crystal  symmetry  method  result
tetragonal Li₂BaTiSe₄  No. 121  the study of doping limits (r2SCAN+rVV10, against HSE06's band edges)  p-type doping limit relative to the valence band maximum 0.22 eV; n-type doping limit below the CBM 0.90 eV; min(n-type doping limit below CBM, p-type doping limit above VBM) 0.22 eV
hexagonal WSi₂N₄  No. 194  the study of doping limits (r2SCAN+rVV10, against HSE06's band edges)  p-type doping limit relative to the valence band maximum -2.43 eV; n-type doping limit below the CBM -0.19 eV; larger of the doping-limit offsets EC − E_lim(n) and E_lim(p) − EV -0.19 eV
monoclinic La₂HgO₂S₂  No. 12  the study of doping limits (r2SCAN, against HSE06's band edges)  p-type doping limit relative to the valence band maximum 0.61 eV; n-type doping limit below the CBM 0.929 eV
zinc-blende CdS  No. 216  the study of doping limits (r2SCAN, against HSE06's band edges)  p-type doping limit relative to the valence band maximum -0.05 eV; n-type doping limit below the CBM -0.96 eV